Calculated properties

As measured, Ni2MnGa (Fm-3m) has an ordered moment of 0.24 μB (L2_1, for Ni, extrapolated to 0 K, polarised neutron scattering) and an ordered moment of 2.74 μB (L2_1, for Mn, extrapolated to 0 K by fit, polarised neutron scattering). According to B3LYP, Ni2MnGa (Fm-3m) has a spin contribution to the Ni magnetic moment of 0.75 Bohr magnetons and a spin contribution to the Mn magnetic moment of 3.98 Bohr magnetons.